First-principles data

Ni13Ga3Ge6 in P3121 by r2SCAN -> magnetic moment 0.00 μB per formula unit
Y2Co3Al9 in No. 63 by r2SCAN -> magnetic moment 0.00 μB per formula unit
NdCrGeO5 in No. 55 by r2SCAN (remark: 4f moments left out) -> magnetic moment 0.00 μB per formula unit
Ce3Tl in No. 221 by r2SCAN -> magnetic moment 4.00 μB per formula unit